DFT results

La2Pt4Ga3 (space group Cmce) | r2SCAN meta-GGA | absorptive part of the interband relative permittivity at 0.5 eV 81 | absorptive part of the interband relative permittivity at 0.75 eV 57 | absorptive part of the interband relative permittivity at 1 eV 43 | absorptive part of the interband relative permittivity at 1.25 eV 31 | absorptive part of the interband relative permittivity at 1.5 eV 23 | absorptive part of the interband relative permittivity at 2 eV 16